First-principles data

The point defect Cl_O in C2H10As2N2O4 [C2/c, No. 15] (8f site at (0.2, 0.1, 0.2)) was studied in r2SCAN+rVV10 with HSE06 band edges, where its number of unpaired electrons in the +1 charge state equals 0.00, its number of unpaired electrons in the 0 charge state equals 1 and its number of unpaired electrons in the -1 charge state equals 0.00.

Within r2SCAN with HSE06 band edges, Cu on Li's site in Li2CN2 [I4/mmm] is found to have a number of unpaired electrons in the +1 charge state of 1 and a number of unpaired electrons in the 0 charge state of 0.00.

O on I's site in ReI3 [P21/m] (site 2e at 0.46 0.25 0.56) was studied in r2SCAN+rVV10 with HSE06 band edges, where its number of unpaired electrons in the 0 charge state equals 1 and its number of unpaired electrons in the -1 charge state equals 0.00.

Within r2SCAN+rVV10 with HSE06 band edges, the point defect V_Se in CsTmZnSe3 [Cmcm, No. 63] (8f site at (0, 0.38, 0.56)) (remark: further charges may be stable) is found to have a number of unpaired electrons in the +2 charge state of 0.00, a number of unpaired electrons in the +1 charge state of 1 and a number of unpaired electrons in the 0 charge state of 0.00.

Within r2SCAN with HSE06 band edges, the point defect Cu_Ga in AgCuGa2Se4 [I-4, No. 82] (Wyckoff position 2d (0, 0.5, 0.75)) (remark: further charges may be stable) is found to have a number of unpaired electrons in the 0 charge state of 2, a number of unpaired electrons in the -1 charge state of 1 and a number of unpaired electrons in the -2 charge state of 0.00.

C on N's site in ZrNBr [R-3m] was studied in r2SCAN+rVV10 with HSE06 band edges (remark: further charges may be stable), where its number of unpaired electrons in the +3 charge state equals 0.00, its number of unpaired electrons in the +2 charge state equals 1, its number of unpaired electrons in the 0 charge state equals 1 and its number of unpaired electrons in the -1 charge state equals 0.00.

The point defect S_Ga in defect chalcopyrite zinc gallium sulfide (on the 2c site with fractional coordinates (0, 0.5, 0.25)) was studied in r2SCAN with HSE06 band edges (remark: further charges may be stable), where its number of unpaired electrons in the +3 charge state equals 0.00, its number of unpaired electrons in the +2 charge state equals 1, its number of unpaired electrons in the +1 charge state equals 0.00, its number of unpaired electrons in the 0 charge state equals 1, its number of unpaired electrons in the -1 charge state equals 0.00 and its number of unpaired electrons in the -2 charge state equals 1.

Interstitial Li in Li3NbO4 [I-43m] was studied in r2SCAN with HSE06 band edges (remark: further charges may be stable), where its number of unpaired electrons in the +1 charge state equals 0.00 and its number of unpaired electrons in the 0 charge state equals 1.

Within r2SCAN with HSE06 band edges, the point defect Ag_Zn in wurtzite-kesterite Ag2ZnSiS4 (remark: further charges may be stable) is found to have a number of unpaired electrons in the 0 charge state of 1 and a number of unpaired electrons in the -1 charge state of 0.00.

Within r2SCAN with HSE06 band edges, the point defect V_Si in high-temperature clinoenstatite (magnesium metasilicate) (remark: further charges may be stable) is found to have a number of unpaired electrons in the +2 charge state of 0.00, a number of unpaired electrons in the +1 charge state of 1, a number of unpaired electrons in the 0 charge state of 0.00, a number of unpaired electrons in the -3 charge state of 1 and a number of unpaired electrons in the -4 charge state of 0.00.

Within r2SCAN with HSE06 band edges, Mg on In's site in Ba2InSbO6 [Fm-3m] (remark: further charges may be stable) is found to have a number of unpaired electrons in the +1 charge state of 0.00, a number of unpaired electrons in the 0 charge state of 1 and a number of unpaired electrons in the -1 charge state of 0.00.

Within r2SCAN with HSE06 band edges, the point defect N_O in calcium dioxide (CaO2) [C2/c, No. 15] is found to have a number of unpaired electrons in the +1 charge state of 2, a number of unpaired electrons in the 0 charge state of 1 and a number of unpaired electrons in the -1 charge state of 0.00.

Within r2SCAN with HSE06 band edges, the point defect Co_Cu in La3CuO2S3 [Pnma, No. 62] (remark: further charges may be stable) is found to have a number of unpaired electrons in the +1 charge state of 3 and a number of unpaired electrons in the 0 charge state of 2.

The point defect H_i in LiInMo3O8 [P3m1, No. 156] was studied in r2SCAN with HSE06 band edges, where its number of unpaired electrons in the +1 charge state equals 0.00 and its number of unpaired electrons in the 0 charge state equals 1.

Zn on In's site in C3H3InO6 [P63] was studied in r2SCAN+rVV10 with HSE06 band edges (remark: further charges may be stable), where its number of unpaired electrons in the 0 charge state equals 1 and its number of unpaired electrons in the -1 charge state equals 0.00.

Zr on In's site in ZnIn2SnP4 [I-42m] was studied in r2SCAN with HSE06 band edges (remark: further charges may be stable), where its number of unpaired electrons in the +1 charge state equals 0.00 and its number of unpaired electrons in the 0 charge state equals 1.